First-principles data

Ag1 Ga1 Mg2 S4 (I4̄2m, no. 121), for T = 300 K | DFT (r2SCAN) | median free path ℓ of the phonons that carry heat: 49 nm | median velocity of the phonons responsible for heat conduction: 2.2 km/s | median relaxation time τ of the heat carriers: 23 ps
Ba2CuHgO4 (P4/mmm), at 300 K | DFT (r2SCAN) | median free path ℓ of the phonons that carry heat: 26 nm | median velocity of the phonons responsible for heat conduction: 2.1 km/s | median relaxation time τ of the heat carriers: 14 ps
Mg2 Mn1 N2 (C2/m, no. 12), for T = 600 K | DFT (r2SCAN) | median free path ℓ of the phonons that carry heat: 26 nm | median velocity of the phonons responsible for heat conduction: 4.4 km/s | median relaxation time τ of the heat carriers: 5.4 ps
27R-silicon carbide (R3m, no. 160), for T = 600 K | DFT (r2SCAN) | median free path ℓ of the phonons that carry heat: 120 nm | median velocity of the phonons responsible for heat conduction: 6.8 km/s | median relaxation time τ of the heat carriers: 16 ps